Within r2SCAN, TiVCrMn (P4mm) is found to have a λ_dip (reflectance) of 620 nm and a reflectivity at the bottom of the spectral dip of 45 %.

Ca3 Cu2 Ni2 P4 (#164) was studied in r2SCAN, where its λ_dip (reflectance) equals 570 nm and its reflectivity at the bottom of the spectral dip equals 32 %.

Within r2SCAN, As1 Pd1 Sr1 (#194) is found to have a λ_dip (reflectance) of 720 nm and a reflectivity at the bottom of the spectral dip of 31 %.

Within r2SCAN, Ba1 Ga1 Ge1 (#187) is found to have a λ_dip (reflectance) of 740 nm and a reflectivity at the bottom of the spectral dip of 33 %.

Within r2SCAN, Ge3 Hf1 Rh3 Sc2 (#38) is found to have a λ_dip (reflectance) of 520 nm and a reflectivity at the bottom of the spectral dip of 45 %.

Hf2 Mn1 Ru1 (#225) was studied in r2SCAN, where its λ_dip (reflectance) equals 620 nm and its reflectivity at the bottom of the spectral dip equals 47 %.

Within r2SCAN, La2MgIr4Ge3 (P-4m2) is found to have a λ_dip (reflectance) of 620 nm and a reflectivity at the bottom of the spectral dip of 45 %.

Cd3 Y1 (#225) was studied in r2SCAN, where its λ_dip (reflectance) equals 570 nm and its reflectivity at the bottom of the spectral dip equals 57 %.

Al1 In1 La4 Zn2 (#166) was studied in r2SCAN, where its λ_dip (reflectance) equals 670 nm and its reflectivity at the bottom of the spectral dip equals 58 %.

Within r2SCAN, Ga6 La1 Pt1 (#123) is found to have a λ_dip (reflectance) of 670 nm and a reflectivity at the bottom of the spectral dip of 54 %.

Within r2SCAN, Nb2 Pd6 Rh1 (#12) is found to have a λ_dip (reflectance) of 660 nm and a reflectivity at the bottom of the spectral dip of 59 %.

Sr2PdAg3Sn4 (P-4m2) was studied in r2SCAN, where its λ_dip (reflectance) equals 490 nm and its reflectivity at the bottom of the spectral dip equals 32 %.

CaPd4Cu2 (I4/mmm) was studied in r2SCAN, where its λ_dip (reflectance) equals 400 nm and its reflectivity at the bottom of the spectral dip equals 44 %.

Cu1 Nb1 Ni1 Rh1 (#119) was studied in r2SCAN, where its λ_dip (reflectance) equals 420 nm and its reflectivity at the bottom of the spectral dip equals 52 %.

Na1 Si6 (#63) was studied in r2SCAN, where its λ_dip (reflectance) equals 650 nm and its reflectivity at the bottom of the spectral dip equals 28 %.

Nb1 Ru6 Y5 (#71) was studied in r2SCAN, where its λ_dip (reflectance) equals 470 nm and its reflectivity at the bottom of the spectral dip equals 42 %.